Computed values

Calculations on InGe3Bi (No. 11) with r2SCAN+rVV10 yield a unit cell volume of 236.1 Å³, a number of atoms in the cell of 10 and a volume per atom of 23.61 Å³. Calculations on Ti3SnC (Pm-3m) with r2SCAN+rVV10 yield a unit cell volume of 75.15 Å³, a number of formula units Z of 1 and a volume per atom of 15.03 Å³. With DFT-PBEsol, we obtain for HfGe2WO8 (No. 35) a unit cell volume of 258.6 Å³, a number of formula units Z of 2 and a volume per atom of 10.78 Å³. Calculations on CuTiS2 (R3m) with r2SCANh yield a unit cell volume (hexagonal axes, 12 atoms) of 204.8 Å³.